Calculated properties

YPt₂Al (Fm3̄m) by r²SCAN => unit-cell volume (16 atoms) 286.2 Å³
Mn₃S₄ (Fd3̄m) by GGA-PBE => unit-cell volume (Z = 8) 991.9 Å³
ordered Ga₀.₅Al₀.₅Sb (R3m) by revPBE => unit-cell volume (hexagonal axes) 367.5 Å³, number of atoms in the cell 12, volume per atom 30.62 Å³
Ca2ScSbO6 (Fm-3m) by revTPSS => unit-cell volume 516.6 Å³, number of atoms in the cell 40
Sc₂Sn (I4/mmm) by r²SCAN => unit-cell volume (Z = 4) 288.1 Å³
C₆H₆IN (P2₁/m) by rVV10 => unit-cell volume 324.5 Å³, number of atoms in the cell 28
Y₂Sc₃Cu₅Ge₅ (R3m) by r²SCAN => unit-cell volume (hexagonal axes) 787.0 Å³, number of formula units Z 3, volume per atom 17.49 Å³
TiRu3B2 (P21/m) by r²SCAN => unit-cell volume 271.9 Å³, number of formula units Z 4
Ca₂Cu₃Ga (R3̄m) by r²SCAN => unit-cell volume (hexagonal axes, Z = 3) 319.3 Å³, volume per atom 17.74 Å³
La5ZnTe4 (I4/m) by r²SCAN+rVV10 => unit-cell volume 662.8 Å³, number of atoms in the cell 20
K₃TeF (Pm3̄m) by PET-OMat-S (machine-learned potential) => unit-cell volume (Z = 1) 151.4 Å³, volume per atom 30.28 Å³
PbSi₂N₄ (I4̄2d) by MACE-MPA-0 (machine-learned potential) => unit-cell volume (28 atoms) 340.6 Å³